We ran r²SCAN on loellingite FeAs2 and found that its cell volume (6 atoms) is 89.98 Å³ and its volume per atom is 15.00 Å³.
We ran r²SCAN on Ti3Fe4Ge2Si2 (space group #71) and found that its unit-cell volume (Z = 2) is 302.7 Å³.
When Ca2IrRhN2 (space group #47) is calculated with HSE03+SOC, the unit cell volume is 98.69 Å³ and the number of atoms in the cell is 6.
When Co2Si (space group Fm-3m) is calculated with HSE06 (remark: doubtful), the conventional cell volume is 141.4 Å³ and the number of atoms in the cell is 12.
When zinc-blende GaSb is calculated with PBE, the unit cell volume is 239.7 Å³ and the number of formula units Z is 4.
We ran PBEsol on RuCoNi2B4 (space group #6) and found that its unit cell volume (Z = 1) is 66.11 Å³.
We ran revPBE on ZrI3 (space group #59) (remark: it relaxed far from the starting structure) and found that its conventional cell volume is 1147 Å³ and its number of atoms in the cell is 16.
We ran PBE on θ-TaN (space group #187) and found that its conventional cell volume is 21.89 Å³ and its number of formula units Z is 1.
We ran rVV10 on VTe2 (space group #205) and found that its cell volume V is 316.7 Å³, its number of atoms in the cell is 12 and its volume per atom is 26.39 Å³.
When WNbSi4 (space group #123) is calculated with MACE-MPA-0 (machine-learned potential), the unit cell volume is 84.26 Å³ and the number of atoms in the cell is 6.
We ran TPSS on W2Ir3Co3 (space group #38) (remark: doubtful) and found that its unit cell volume (16 atoms) is 209.9 Å³.
When TiFeGe (space group P-62m) is calculated with r²SCAN, the unit cell volume (Z = 3) is 126.7 Å³.
When HfTiNi2 (space group P21/m) is calculated with MACE-MPA-0 (machine-learned potential), the cell volume is 120.5 Å³ and the number of atoms in the cell is 8.
When TlPbIBr2 (space group Cmc21) is calculated with PET-OMat-S (machine-learned potential), the conventional cell volume (Z = 4) is 779.9 Å³.
When Ag3Au3Zn4 (space group #12) is calculated with PBEsol, the cell volume V (20 atoms) is 311.0 Å³.
When Ti2Nb (space group Cmcm) is calculated with r²SCAN, the unit cell volume is 210.9 Å³, the number of formula units Z is 4 and the volume per atom is 17.58 Å³.
When PdPt2Ge4 (space group P2/m) is calculated with PBEsol, the volume of the unit cell is 242.9 Å³, the number of formula units Z is 2 and the volume per atom is 17.35 Å³.
We ran PET-OMAD-S (machine-learned potential) on Zn5Se2Te3 (space group #119) and found that its unit cell volume (20 atoms) is 513.3 Å³.
We ran rev-vdW-DF2 on Ta3NbV2N3 (space group #1) and found that its volume of the unit cell is 112.1 Å³, its number of atoms in the cell is 9 and its volume per atom is 12.46 Å³.
We ran SevenNet-0 (machine-learned potential) on GeSiO4 (space group #20) and found that its volume of the unit cell (48 atoms) is 773.7 Å³ and its volume per atom is 16.12 Å³.
When CaY3O2N2 (space group #139) is calculated with r²SCAN, the unit cell volume is 227.2 Å³, the number of atoms in the cell is 16 and the volume per atom is 14.20 Å³.
We ran PBEsol on NiAgSn2 (space group #11) and found that its cell volume (8 atoms) is 148.8 Å³ and its volume per atom is 18.60 Å³.
When CsK2TlBr6 (space group #146) is calculated with r2SCAN+rVV10, the unit cell volume (hexagonal axes, Z = 3) is 1185 Å³.
When KYbSiS4 (space group #4) is calculated with r2SCAN+D3, the volume of the conventional unit cell (Z = 2) is 333.8 Å³.